Computed values

Task: estimate the r2SCAN+rVV10 shifted to the HSE06 gap result for ordered AgTe0.5S0.5 (Cm).
Answer: computed energy difference ΔE (absorption onset minus band gap) 0.75 eV, direct-transition absorption onset at α = 10 × 10⁴ cm⁻¹ 1.48 eV, α_direct at λ = 589 nm 31 per μm and theoretical maximum power conversion efficiency of a 0.5 μm thick solar cell from direct absorption 10.2 %

Task: estimate the r2SCAN shifted to the HSE06 gap result for YTaPd2Sn2 (Pmn21).
Answer: computed energy difference ΔE (absorption onset minus band gap) 0.58 eV, direct-transition absorption onset at α = 10 × 10⁴ cm⁻¹ 1.40 eV, α_direct at λ = 589 nm 51 per μm and theoretical maximum power conversion efficiency of a 0.5 μm thick solar cell from direct absorption 10.6 %

Q: What does r2SCAN shifted to the HSE06 gap give for PbAuO2 (P-1)?
A: The computed energy difference ΔE (absorption onset minus band gap) is 0.87 eV, the direct-transition absorption onset at α = 10 × 10⁴ cm⁻¹ is 2.66 eV, the α_direct at λ = 589 nm is 0.93 per μm and the theoretical maximum power conversion efficiency of a 0.5 μm thick solar cell from direct absorption is 11.3 %.

Task: estimate the r2SCAN+U shifted to the HSE06 gap result for Sr3Fe2O6 (R-3c).
Answer: computed energy difference ΔE (absorption onset minus band gap) 0.72 eV, direct-transition absorption onset at α = 10 × 10⁴ cm⁻¹ 3.58 eV, α_direct at λ = 589 nm 0.00 per μm and theoretical maximum power conversion efficiency of a 0.5 μm thick solar cell from direct absorption 2.7 %

Task: estimate the r2SCAN+rVV10 shifted to the HSE06 gap result for In2SnS5 (P1).
Answer: computed energy difference ΔE (absorption onset minus band gap) 0.09 eV, direct-transition absorption onset at α = 10 × 10⁴ cm⁻¹ 3.30 eV, α_direct at λ = 589 nm 0.00 per μm and theoretical maximum power conversion efficiency of a 0.5 μm thick solar cell from direct absorption 11.9 %

Q: What does r2SCAN+rVV10 shifted to the HSE06 gap give for ordered Mg0.5Cd0.5Te (P-4m2)?
A: The computed energy difference ΔE (absorption onset minus band gap) is 0.04 eV, the direct-transition absorption onset at α = 10 × 10⁴ cm⁻¹ is 3.33 eV, the α_direct at λ = 589 nm is 0.00 per μm and the theoretical maximum power conversion efficiency of a 0.5 μm thick solar cell from direct absorption is 13.9 %.

Q: What does r2SCAN shifted to the HSE06 gap give for Tl2BiU3O12 (R-3m)?
A: The computed energy difference ΔE (absorption onset minus band gap) is 1.32 eV, the direct-transition absorption onset at α = 10 × 10⁴ cm⁻¹ is 2.10 eV and the theoretical maximum power conversion efficiency of a 0.5 μm thick solar cell from direct absorption is 5.2 %.

Task: estimate the r2SCAN shifted to the HSE06 gap result for Ba3(BO3)P (P63/mmc).
Answer: computed energy difference ΔE (absorption onset minus band gap) 0.37 eV, direct-transition absorption onset at α = 10 × 10⁴ cm⁻¹ 3.06 eV, α_direct at λ = 589 nm 0.00 per μm and theoretical maximum power conversion efficiency of a 0.5 μm thick solar cell from direct absorption 8.9 %

Q: What does r2SCAN shifted to the HSE06 gap give for PdSc3O6 (R-3)?
A: The computed energy difference ΔE (absorption onset minus band gap) is 0.01 eV, the direct-transition absorption onset at α = 10 × 10⁴ cm⁻¹ is 2.55 eV, the α_direct at λ = 589 nm is 0.00 per μm and the theoretical maximum power conversion efficiency of a 0.5 μm thick solar cell from direct absorption is 8.8 %.

Task: estimate the r2SCAN shifted to the HSE06 gap result for Cr2SeS2 (Immm).
Answer: computed energy difference ΔE (absorption onset minus band gap) 0.19 eV, direct-transition absorption onset at α = 10 × 10⁴ cm⁻¹ 1.63 eV and theoretical maximum power conversion efficiency of a 0.5 μm thick solar cell from direct absorption 26.9 %

Task: estimate the r2SCAN+rVV10 shifted to the HSE06 gap result for SrGdCuTe3 (Cmcm).
Answer: computed energy difference ΔE (absorption onset minus band gap) 0.42 eV, direct-transition absorption onset at α = 10 × 10⁴ cm⁻¹ 2.57 eV, α_direct at λ = 589 nm 3.7 per μm and theoretical maximum power conversion efficiency of a 0.5 μm thick solar cell from direct absorption 19.4 %

Q: What does r2SCAN shifted to the HSE06 gap give for Sm2ReO5 (P4/n) (remark: 4f levels left out)?
A: The computed energy difference ΔE (absorption onset minus band gap) is 0.50 eV, the direct-transition absorption onset at α = 10 × 10⁴ cm⁻¹ is 3.72 eV, the α_direct at λ = 589 nm is 0.012 per μm and the theoretical maximum power conversion efficiency of a 0.5 μm thick solar cell from direct absorption is 9.8 %.

Q: What does r2SCAN+U shifted to the HSE06 gap give for MnSnO3 (Pnma)?
A: The computed energy difference ΔE (absorption onset minus band gap) is 0.62 eV, the direct-transition absorption onset at α = 10 × 10⁴ cm⁻¹ is 4.56 eV, the α_direct at λ = 589 nm is 0.00 per μm and the theoretical maximum power conversion efficiency of a 0.5 μm thick solar cell from direct absorption is 3.5 %.

Q: What does r2SCAN+rVV10 shifted to the HSE06 gap give for Rb2Ce2USe6 (C2/m)?
A: The computed energy difference ΔE (absorption onset minus band gap) is 0.16 eV, the α_direct at λ = 589 nm is 0.00 per μm and the theoretical maximum power conversion efficiency of a 0.5 μm thick solar cell from direct absorption is 5.8 %.

Q: What does r2SCAN shifted to the HSE06 gap give for CuTi2(PO4)3 (R-3c)?
A: The computed energy difference ΔE (absorption onset minus band gap) is 0.05 eV, the direct-transition absorption onset at α = 10 × 10⁴ cm⁻¹ is 2.37 eV, the α_direct at λ = 589 nm is 0.00 per μm and the theoretical maximum power conversion efficiency of a 0.5 μm thick solar cell from direct absorption is 17.9 %.

Q: What does r2SCAN+rVV10 shifted to the HSE06 gap give for TlNpSe2Cl (P21/m)?
A: The computed energy difference ΔE (absorption onset minus band gap) is 0.07 eV, the direct-transition absorption onset at α = 10 × 10⁴ cm⁻¹ is 2.54 eV, the α_direct at λ = 589 nm is 1.8 per μm and the theoretical maximum power conversion efficiency of a 0.5 μm thick solar cell from direct absorption is 23.5 %.